Computed values

1. Li6O6RbTa in R-3m: r2SCAN unit cell volume (hexagonal axes, Z = 3) 425.9 Å³
2. Br3ClI2Ti2 in Pm: r2SCAN+D3(BJ) unit cell volume 243.7 Å³, number of formula units Z 1, volume per atom 30.46 Å³
3. LiMg24Ni7O32 in P4/mmm: r2SCAN unit cell volume 585.6 Å³, number of formula units Z 1
4. Ge3Sb4 in Fd-3m: PBEsol unit cell volume 1565 Å³, number of atoms in the cell 56